First-principles data

Nd2O2(O2) (space group C2/m)
functional: DFT-r2SCAN
nearest-neighbour O–O distance: 1.49 Å
d_NN(Nd–O): 2.35 Å

Cd2SnGeP4 (space group I-4), Sb on the Ge site (Sb_Ge), in the growth that favours it most
functional: r2SCAN with HSE06 band edges
midgap formation energy: 0.92 eV

TiReSn2S8 (space group C2/m), on the lattice of ZrReSn2S8
functional: DFT-HSE06
calculated bandgap energy: 0.00 eV

Mg2GeO4 (space group Fddd)
functional: DFT-r2SCAN
bulk modulus B_0: 121 GPa
experimental value: Mg2GeO4 (olivine, Pnma): bulk modulus = 122.6 GPa (298 K)

Sc3AlC3 (space group Pnma)
functional: DFT-r2SCAN
distance to the convex hull: 22 meV/atom
cohesion energy: 6.10 eV atom⁻¹
density ρ: 3.68 g/cm³

CaCoTi(PO4)3 (space group R3c)
functional: r2SCAN+U
average sound velocity v_m: 4.63 km s⁻¹
highest acoustic velocity v_max over all propagation directions: 8.34 km s⁻¹
slowest speed of sound in any crystal direction: 3.81 km s⁻¹
polycrystalline acoustic impedance: 25.5 MRayl
minimum lattice thermal conductivity at 300 K (Cahill model): 1.28 W m⁻¹ K⁻¹

LuMgAu2 (space group Fm-3m)
functional: DFT-r2SCAN
per-atom electron population of the occupied Lu(5d) states: 2.6
Lu 5d-band center vs. E_F (occupied states): -2.96 eV
per-atom electron population of the occupied Lu(4f) states: 14
Lu 4f-band center vs. E_F (occupied states): -5.18 eV
per-atom electron population of the occupied Au(5d) states: 9.6
Au 5d-band center vs. E_F (occupied states): -5.06 eV

BaBi2Se4 (space group Cmcm)
functional: r2SCAN+rVV10
unsigned quadrupole coupling constant (QCC) of Bi: 142 MHz
frequency of the uppermost Bi NQR line: 23.6 MHz

Ca2Fe22O33 (space group P1)
functional: r2SCAN+U
elastic stiffness C44: 69.3 GPa
elastic stiffness C55: 66.7 GPa
elastic stiffness C66: 64.1 GPa
elastic stiffness C14: -7.7 GPa
elastic stiffness C15: 0.4 GPa
elastic stiffness C16: -0.5 GPa

Ti3SiO8 (space group C2/c)
functional: r2SCAN+U
bulk modulus B_0: 249 GPa

BeCdSi2As4 (space group I-4), (110) face, As-terminated, with BeSi beneath, from the bulk band edges
functional: DFT-r2SCAN
surface electron affinity (EA): 3.97 eV

Ra3MnN3 (space group P6_3/m)
functional: r2SCAN+rVV10
average Bader charge of Ra: 1.23 e
average Bader charge of Mn: 0.96 e
average Bader charge of N: -1.52 e

YZnSn (space group P6_3/mmc)
functional: DFT-r2SCAN
percent expansion of the a axis for 1% volume expansion: 0.22
linear strain along c (%) per 1% increase in volume: 0.55

N2H9InP2O8 (space group Fdd2), holes
functional: HSE06 + spin-orbit coupling
remark: The holes are so heavy that they may hop rather than move in bands, which the calculation assumes
maximum power factor divided by relaxation time at 300 K: 7.5 ×10¹⁰ W/(m K² s)
maximum power factor divided by relaxation time at 600 K: 7.9 ×10¹⁰ W/(m K² s)

InAlSb2 (space group I-42d)
functional: HSE06+D3
calculated min. direct gap: 1.60 eV
density ρ: 5.23 g/cm³
E_compound − E_competing phases: -1 meV/atom

Ni2CoTeO6 (space group R3)
functional: r2SCAN+U
distance to the convex hull: 0.0 meV/atom
density ρ: 6.28 g/cm³
formation energy per atom including spin-orbit coupling: -1.272 eV atom⁻¹

CaBi (space group P6_3/mmc)
functional: r2SCAN+rVV10
PDOS(E_F) of calcium 3d orbitals per eV per atom of Ca: 0.13
PDOS(E_F) of bismuth 6s orbitals per eV per atom of Bi: 0.014
PDOS(E_F) of bismuth 6p orbitals per eV per atom of Bi: 0.36

Ca2RhIrSn4 (space group Amm2)
functional: DFT-r2SCAN
d_NN(Rh–Sn): 2.72 Å
d_NN(Ir–Sn): 2.74 Å
d_NN(Ca–Rh): 3.01 Å
d_NN(Ca–Ir): 3.03 Å

MnTe2 (space group P-3m1)
functional: r2SCAN+rVV10
calculated fundamental gap including spin–orbit effects: 0.00 eV

MgMn4Ta4Nb4O24 (space group P1)
functional: r2SCAN+U
n-type DOS effective mass: 3.7 m0
N_c at 300 K: 1.8e+20 cm⁻³
E(next same-spin CB) − E(lowest CB): 0.08 eV
valence-band hole effective mass: 12 m0
valence-band density-of-states effective mass: 7.9 m0
VB effective density of states at 300 K: 5.6e+20 cm⁻³

zircon-type EuCrO4
functional: DFT-r2SCAN
mean Bader basin volume V_Bader of Eu: 15.7 Å3
mean Bader basin volume V_Bader of Cr: 7.3 Å3
mean Bader basin volume V_Bader of O: 15.6 Å3

Ti2HfMoC4 (space group C2/m)
functional: r2SCAN+D3(BJ)
mean atomic volume: 10.6 Å^3/atom

CdZn3O4 (space group P-4m2), +0.5% uniaxial strain along [001]
functional: DFT-HSE06
remark: without LO-TO splitting
highest-frequency Γ mode without LO–TO splitting: 550 cm-1

K4PbF6 (space group R-3c)
functional: DFT-r2SCAN
remark: has imaginary modes; without LO-TO splitting
highest-frequency Γ mode without LO–TO splitting: 365 cm-1